Simulation summary

Crystal & Symmetry & System & Theory & Volume [Å³ per atom] \\
\hline
Ga$_5$Ni$_2$RhRu$_2$ & R-3m, no. 166 & +0.5% [0001] uniaxial strain & DFT-r2SCAN & 13.0 \\
monoclinic ordered Bi$_2$S$_{0.5}$Se$_{0.5}$Te$_2$ & Cm, No. 8 & - & rVV10 & 33.3 \\